DFT results

r2SCAN meta-GGA predicts that Cd2Zn3Se5 (I-4m2) (+3.6% biaxial strain parallel to (001)) has a mean atomic volume of 26 Å3/atom. EAM (force field) gives Pt3Cu5 (R-3m) a mean atomic volume of 12 Å3/atom. r2SCAN meta-GGA predicts that Hf2TaAg (P4/mmm) has a mean atomic volume of 20 Å3/atom. r2SCAN meta-GGA predicts that PtAlIrO6 (P-31c) has a mean atomic volume of 10 Å3/atom.